Within HSEsol, BaLuHO2 [Imma, #74] is found to have a total magnetic moment of 0.00 μB per formula unit. Fe3NiB2 [Fmm2, #42] was studied in LDA, where its total magnetic moment equals 5.48 μB per formula unit. Within PBEsol, cubic spinel CuRh2O4 is found to have a total magnetic moment of 0.78 μB per formula unit. Within r2SCAN+U, FeBrO2 [P2/c, #13] is found to have a total magnetic moment of 0.00 μB per formula unit. YBiCu2S4 [P2/m] was studied in r2SCAN, where its total magnetic moment equals 0.00 μB per formula unit. ZrCo4Cd [F-43m, #216] was studied in r2SCAN, where its total magnetic moment equals 5.85 μB per formula unit. GeTaS2 [P63/mmc, #194] was studied in optB86b-vdW, where its total magnetic moment equals 0.00 μB per formula unit. Within r2SCAN, Pr3DyO6 [R-3, #148] (remark: 4f moments left out) is found to have a total magnetic moment of 0.00 μB per formula unit.